Calculated properties

GaPt₂MgSr in I4̄m2 was studied in DFT (r2SCAN), where its modulus of the magnesium nuclear quadrupole coupling e²Qq/h equals 1.80 MHz, its highest zero-field quadrupole resonance frequency of the Mg nuclei equals 0.539 MHz, its V_zz(Ga) equals 0.60 ×10²¹ V/m², its gallium electric field gradient (EFG) asymmetry parameter equals 0.00, its modulus of the gallium nuclear quadrupole coupling e²Qq/h equals 2.50 MHz and its highest zero-field quadrupole resonance frequency of the Ga nuclei equals 1.25 MHz. Within GFN1-xTB (tight binding), 2H-niobium disulphide (biaxially strained by +2.4% in the (0001) plane) (remark: doubtful: it relaxed to a cell whose proportions differ from the given one's by over 8%) is found to have a mean atomic volume of 16 Å³/atom. Rh₂GeSb in Pmc2₁ was studied in DFT (r2SCAN), where its bulk modulus B_0 equals 154 GPa. The (11-20) surface of Ni3Cu in R-3m (6.2 Å film) was studied in DFT-PBEsol, where its magnetic moment equals 0.5 μ_B/atom. Within DD-r2SCANH with spin-orbit coupling, Ga3AlN4 in Pm is found to have a calculated bandgap energy of 4.3 eV. As measured, Al0.25Ga0.75N (alloy, amorphous) has an optical gap of 4.1 eV (film, from transmission cutoff near 300 nm, UV-visible transmission). Al₅N₂PAs₂ in Cm was studied in DFT-PBEsol, where its E_f equals -0.6 eV atom⁻¹. A neutral Cu interstitial in Ta4CuTe4Se4 in I-4m2 (26-atom cell) was studied in r2SCAN+D3(BJ)-ATM+SOC, where its density of states N(E) averaged over approximately E_F ± 0.4 eV equals 0.504 states/eV per atom. Within r2SCAN+rVV10, C₃₀H₂₀Co₂N₆O₈ in P1̄ is found to have a calculated smallest valence-to-conduction band separation at the same k-point of 1.61 eV. Ga₂Cu₂TeS₃ in C2 was studied in DFT (r2SCAN), where its ω_max equals 363 cm⁻¹, its highest zone-center longitudinal optical phonon frequency equals 363 cm⁻¹, its mean phonon frequency equals 190 cm⁻¹, its Debye temperature from the mean phonon frequency equals 364 K, its largest phonon band gap equals 28 cm⁻¹ and its E_ZPE equals 35.3 meV/atom. Within DFT (r2SCAN), Mo2W2Ir2PtAg in Pmm2 (1 + 1 superlattice) is found to have a density of states N(E) averaged over approximately E_F ± 0.4 eV of 0.539 states/eV per atom. Within r2SCAN+rVV10, PdBi2 in I4/mmm is found to have an rms thermal displacement of Pd atoms parallel to c at 298 K of 0.119 angstrom, a u_rms of Pd perpendicular to c at 298 K of 0.161 angstrom, an rms thermal displacement of Bi atoms parallel to c at 298 K of 0.126 angstrom and a u_rms of Bi perpendicular to c at 298 K of 0.124 angstrom. Ti₂MgBi₂PbO₉ in P3c1 (gap: HSE06, wavelength: 450, thickness: 500) was studied in DFT (r2SCAN), where its calculated E_P at the smallest direct gap equals 0.01 eV. Within r2SCAN+rVV10, the Ru (101̄1)/ScAlN₂ (110) [wurtzite (10-10)] interface is found to have a shortest interatomic distance across the interface of 2.01 angstrom and a dipole potential step across the interface of 1.88 eV. Al₁₂Cu₇Mg₂ in P6̄ was studied in DFT (r2SCAN), where its average Bader volume of Mg equals 6.3 Å^3, its average Bader volume of Cu equals 24.8 Å^3 and its average Bader volume of Al equals 10.5 Å^3. GaCuGeTe₄ in I4̄ was studied in r2SCAN+rVV10, where its density ρ equals 5.87 g/cm^3, its decomposition energy (negative if stable) equals -6 meV/atom and its cohesive energy (E_coh) equals 3.24 eV atom⁻¹. RhCoMnGe in F4̄3m was studied in DFT-PBEsol, where its ω_p for majority-spin electrons equals 4.7 eV, its majority-spin DOS at E_F equals 0.26 per eV per atom, its electron-phonon coupling strength in the majority-spin channel equals 0.27 and its λ_tr (majority spin) equals 0.27.